DFT results

Task: estimate the HSE06 hybrid DFT result for MgHfN2 [I41/amd].
Answer: κ_ph(300 K) along a from HSE06 Boltzmann transport calculations 16.17 W/m-K, κ_ph,b (300 K, HSE06 BTE) 16.17 W/m-K, c-axis κ_l at room temperature obtained by solving the BTE at the HSE06 level 14.01 W/m-K, phonon MFP at 50% of cumulative κ_L at room temperature from the HSE06 Boltzmann transport equation 251.0 nm, Tr(κ_L)/3 of the isotope-pure crystal at room temperature from the phonon Boltzmann equation with HSE06 15.72 W/m-K and Γ_4ph/Γ_total of heat-carrying modes (300 K, BTE, HSE06) 9.9 %